Calculated properties

Within r2SCAN with HSE06 band edges, a F-for-Se substitution (FSe) in CuOSbSe₂Sr (P2₁/m) (Wyck. 2e, frac. coords [0.58, 0.25, 0.71]) is found to have an emission linewidth at room temperature for hole capture by the -1 charge state of 0.37 eV.
Within optB86b-vdW, SnSi6C (Cm) (remark: doubtful: it includes the strain energy of another functional's geometry) is found to have an enthalpy of formation of 0.20 eV/atom.
half-Heusler titanium nickel tin was studied in r2SCAN with spin–orbit coupling (remark: The undoped crystal's own electrons and holes change the coefficient by 10 μV/K or more up to 10¹⁹ per cm³ at 600 K and up to 10²⁰ at 900 K, and the second set's often at heavier doping and lower temperature too. Those values, of which some even have their sign reversed, hang on the gap, and on giving electrons and holes the same relaxation time. HSE06 gives these bands a gap of 0.60 eV), where its undoped electrical conductivity over relaxation time at room temperature equals 0.00020 ×10¹⁸ per Ω m s, its undoped electrical conductivity over relaxation time at 600 K equals 0.10 ×10¹⁸ per Ω m s and its undoped electrical conductivity over relaxation time at 900 K equals 0.99 ×10¹⁸ per Ω m s.
cubic ZrO₂(110)/GdAlO₃(100) was studied in r2SCAN+rVV10, where its ideal work of separation (W_sep) equals 2.32 J/m², its shortest nearest-neighbour distance across the interface equals 2.10 Å and its interface dipole potential equals -0.000808 eV.
Within PET-OMat-S (machine-learned potential), K4AgAu3Zr2S8 (C2) is found to have an atomic volume of 26.8 Å³ per atom.
Within r²SCAN, SrRuIrAs2 (I-4m2) is found to have a plasma energy of 3.43 eV, a root mean square (RMS) electron velocity on the Fermi surface of 4.93 ×10⁵ m/s, a ρ0λ product of 22.4 ×10⁻¹⁶ Ω m², a plasma frequency along the direction where it is lowest of 2.57 eV, an ωp,max of 3.79 eV and a resistivity scaling figure of merit ρλ for the best axis of 19.4 ×10⁻¹⁶ Ω m².
FeLa₃O₆ (Cmc2₁) was studied in HSE, where its magnetic moment equals 0.50 μB/atom.
Within r²SCAN, Mg₆NiPd₅ (Cmmm) is found to have an ε2^inter(0.5 eV) of 50, an ε2^inter(0.75 eV) of 29, an ε2^inter(1 eV) of 19, an ε2^inter(1.25 eV) of 15, an ε2^inter(1.5 eV) of 13 and an ε2^inter(2 eV) of 11.
Within r2SCAN+U, FeO₈SnSr₄ (P4/mmm) is found to have a fraction of daylight transmitted by a 10-nm-thick film of 85 %, a hyperbolic window width of 0.25 eV and an average interband ε₂ between 800 and 2500 nm of 0.97.
Within r²SCAN, Pd₅Ru (C2/m) is found to have a density of electronic states g(E) within roughly 0.2 eV on either side of the Fermi level of 1.541 states/eV per atom.
Within DFT-LDA, PtRuScZr (F4̄3m) is found to have a lowest zone-centre optic mode frequency (negative when imaginary) of 114.4 cm-1.
Within r²SCAN, a (111̄)-oriented M'-type gadolinium tantalate surface is found to have a γ_surf of 0.92 J/m².